Calculated properties

Compound & Space group & System & Theory & Remark & Result & expt. \\
\hline
tetragonal Au$_5$Co & P4/mmm, No. 123 & under biaxial strain of +1.5% in the (001) plane, other dimensions fixed & PBEsol & - & average of the two in-plane principal stresses (tension taken as positive) 5.214 GPa & - \\
monoclinic C$_7$H$_2$F$_4$N$_2$O & P2$_1$/c, No. 14 & - & r2SCAN+rVV10 & - & number of electrons in occupied 2p states per C atom 2.3; normalized first moment of the occupied C 2p projected density of states about the VBM -6.16 eV; number of electrons in occupied 1s states per H atom 0.4; normalized first moment of the occupied H 1s projected density of states about the VBM -8.86 eV; number of electrons in occupied 2p states per O atom 4.7; normalized first moment of the occupied O 2p projected density of states about the VBM -4.00 eV & - \\
C14 FeBe2 & P63/mmc & - & r2SCAN & - & maximum ρλ over the transport axes 14.1 ×10⁻¹⁶ Ω m²; degree of transport spin polarisation 47 % & - \\
β-molybdenum diboride & R-3m, No. 166 & dilute-limit Cu incorporation & r2SCAN & it replaces Mo; with a chemical potential of -1.35 eV for the replaced atom & solution energy referenced to the solute's elemental chemical potential 1.11 eV & - \\
triclinic Fe$_2$Sn$_4$Y$_3$ & P-1, No. 2 & - & r2SCAN & - & elastic constant C$_{11}$ 130 GPa; elastic constant C$_{12}$ 69.0 GPa; elastic constant C$_{13}$ 35.1 GPa; elastic constant C$_{22}$ 103 GPa; elastic constant C$_{23}$ 34.1 GPa; elastic constant C$_{33}$ 160 GPa & - \\
tetragonal B$_2$BeIr$_5$Mg$_2$ & P4/mbm, No. 127 & - & r2SCAN & - & maximum ρλ over the transport axes 25.6 ×10⁻¹⁶ Ω m² & - \\
BiAsS4 & I-4 & - & PBEsol & - & reciprocal of the direction-averaged inverse hole effective mass 0.795 m_e & - \\
amorphous Zr–B (70 at.% Zr and 30 at.% B) & - & - & r2SCAN & a learned potential made the glass & mass density 6.18 g/cm^3 & - \\
Cs3Bi2F9 & P321 & - & r2SCAN shifted to the HSE06 gap + spin-orbit coupling & - & long-wavelength refractive index 1.55; high-frequency dielectric constant 2.41; index of refraction at 589 nm 1.57; optical birefringence (λ → ∞) 0.016; double refraction for 589 nm light 0.019; Abbe number (ν$_d$) 34 & - \\
tetragonal Al$_5$SiSr & P4/mmm, No. 123 & - & r2SCAN & - & atomic volume 21 Å³ per atom & - \\
tetragonal Ga$_2$Hf$_2$La & I4/mmm, No. 139 & - & AM05 & - & N(E) within ~0.2 eV of E$_F$ 1.126 states/eV per atom & - \\
monoclinic CuF$_3$MnO & P2$_1$, No. 4 & - & PBE+U & - & net magnetic moment μ 0.0 μ_B/atom & - \\
CaRh2GaSn & P4/nmm & - & r2SCAN & - & N(E$_F$) 0.50 per eV per atom & - \\
orthorhombic CoPd$_6$V$_2$ & Fmmm, No. 69 & - & r2SCAN & - & plasma energy ħω_p 4.40 eV; root-mean-square Fermi velocity 3.91 ×10⁵ m/s; resistivity–mean free path product (ρλ) 11.5 ×10⁻¹⁶ Ω m²; lowest Drude plasma frequency 3.73 eV; ω$_p$,max 4.84 eV; ρ$_{0λ}$ along the best axis 9.68 ×10⁻¹⁶ Ω m² & - \\
tetragonal AgGaHg$_2$S$_4$ & I-42m, No. 121 & +1% equibiaxial strain in (001) & PET-OMat-S (machine-learned potential) & - & E$_{strained}$ − E$_{unstrained}$ 0.736 meV/atom; average of the two in-plane principal stresses (tension taken as positive) 0.484 GPa & - \\
AgCuCdSiTe4 & I-4 & electrons & HSE06 + spin-orbit coupling & - & maximum PF/τ at 300 K 4.6 ×10¹⁰ W/(m K² s); maximum PF/τ at 600 K 14 ×10¹⁰ W/(m K² s); maximum PF/τ at 900 K 26 ×10¹⁰ W/(m K² s) & - \\
monoclinic As$_4$Ca$_3$Pd$_2$ & C2/m, No. 12 & neutral arsenic vacancy (V$_{As}$) (next to 2 As and 1 Pd), vs. pure elements, 36 atoms/cell & rev-vdW-DF2 & doubtful: it includes the strain energy of another functional's geometry & energy of formation 0.8 eV & - \\
AgAl3As2Te2 & P-4m2 & - & PET-OMAD-S (machine-learned potential) & - & Hill-averaged shear modulus G$_H$ 22.84 GPa; Young's modulus E in the Hill approximation 60.43 GPa; elastic modulus C$_{11}$ 93.94 GPa; elastic modulus C$_{12}$ 29.87 GPa; elastic modulus C$_{13}$ 45.79 GPa; elastic modulus C$_{33}$ 81.30 GPa & - \\
orthorhombic AsMn$_3$ & Cmcm, No. 63 & - & r2SCAN & - & number of electrons in occupied 3d states per Mn atom 5.6; mean energy of the filled manganese 3d states measured from the Fermi level -3.27 eV; number of electrons in occupied 4s states per As atom 1.7; mean energy of the filled arsenic 4s states measured from the Fermi level -12.19 eV; number of electrons in occupied 4p states per As atom 4.3; mean energy of the filled arsenic 4p states measured from the Fermi level -4.32 eV & - \\
tetragonal Ge$_2$HfTa$_2$Zr & I4mm, No. 107 & [110] axis strained uniaxially by +1% & r2SCAN & - & minimum optical phonon frequency ω$_{min}$ at the Γ point (imaginary modes negative) 98.61 cm^-1 & - \\
triclinic Cr$_2$O$_{24}$P$_6$SbTi$_3$ & P1, No. 1 & - & HSE06 & - & theoretical smallest valence-to-conduction band separation at the same k-point 1.84 eV; theoretical band gap including spin-orbit coupling 1.83 eV & - \\
moissanite-6H (carborundum) & - & - & r2SCAN & - & a-axis lattice thermal conductivity at 300 K (r2SCAN, phonon BTE) 420.91 W m⁻¹ K⁻¹; κ$_{lat}$,b (300 K, BTE, r2SCAN) 420.91 W m⁻¹ K⁻¹; c-axis lattice thermal conductivity at 300 K from the Boltzmann transport equation with r2SCAN 267.52 W m⁻¹ K⁻¹; phonon mean free path at 50% cumulative lattice thermal conductivity at 300 K (BTE, r2SCAN) 642.2 nm; lattice contribution to the thermal conductivity at 300 K (directional average, single isotope per element, r2SCAN + BTE) 417.24 W m⁻¹ K⁻¹; Γ$_{4ph}$/Γ$_{total}$ of heat-carrying phonons at 300 K (r2SCAN, BTE) 1.1 % & thermal conductivity = 490 W/(m K) (6H, single crystal, in the basal plane, 300 K, high purity), thermal conductivity = 273 W/(m K) (6H, single crystal, along c, 300 K, semi-insulating) \\
rhombohedral F$_6$PdTi & R-3, No. 148 & - & r2SCAN & - & antiferromagnetic transition temperature 25 K; MFA critical temperature T$_c$ 33 K; Weiss constant θ -40 K; bandwidth of the spin-wave dispersion 9.5 meV; maximum magnon velocity 6.1 km/s & - \\
tetragonal AsIn$_4$S$_3$ & I4/mmm, No. 139 & - & the RPA on formation and cohesion (on r2SCAN's orbitals) & from grey As & RPA formation energy -0.47 eV atom⁻¹ & - \\